DFT results

Zr<sub>2</sub>CoSi<sub>2</sub> (space group No. 12) by DFT-PBEsol -> unit cell volume 312.1 Å³, number of formula units Z 4